Formula & Space group & Method & Result \\
\hline
orthorhombic Tb6Ni2Ga & No. 71 & r²SCAN & R(450 nm) 51 %; R(550 nm) 54 %; R(633 nm) 58 %; R(650 nm) 58 % \\
rhombohedral CoAl2Se4 & No. 166 & r²SCAN & mean Co spin moment together with the spin it induces in its surroundings 2.9 μB \\
ZrTa3Ni2 & Fmm2 & r²SCAN & stiffness matrix element C11 325 GPa; stiffness matrix element C12 134 GPa; stiffness matrix element C13 133 GPa; stiffness matrix element C22 274 GPa; stiffness matrix element C23 210 GPa; stiffness matrix element C33 255 GPa \\
monoclinic Na6Cu3Ti2GeO12 & No. 12 & a learned potential, harmonic, on a structure that the potential relaxed and DFT didn't & lowest Γ-point optical phonon frequency from a machine-learned potential (negative if imaginary) 116 1/cm; highest Γ-point phonon frequency without LO-TO splitting (machine-learning potential) 658 1/cm; lowest phonon frequency at cell-doubling wavevectors from a machine-learning potential (negative if imaginary) 78 1/cm; most negative phonon frequency (MLIP, 0 if no imaginary modes) 0 1/cm; highest phonon frequency from a machine-learned interatomic potential 692 1/cm; first moment of the normalised phonon DOS from a machine-learned potential 338 1/cm \\
TiCoP & Pnma & r²SCAN & formation energy per atom -1.13 eV per atom \\
orthorhombic ScAl5 & No. 65 & r²SCAN & Sc 3d orbital occupancy per atom 2.2; centroid of the occupied Sc 3d PDOS (E_F = 0) -2.18 eV; Al 3p orbital occupancy per atom 2.1; centroid of the occupied Al 3p PDOS (E_F = 0) -4.10 eV \\
orthorhombic ZrCoGe & No. 62 & r²SCAN & shear modulus G 83.1 GPa; Young modulus 210 GPa; Poisson ratio 0.26; volumetric mass density 7.90 g/cm³; K 148 GPa; universal anisotropy index (5G_V/G_R + K_V/K_R − 6) 0.25 \\
monoclinic CaZn2Te3 & No. 9 & strained cells' stresses (r²SCAN+rVV10) & longitudinal modulus used as AMSET input 49 GPa \\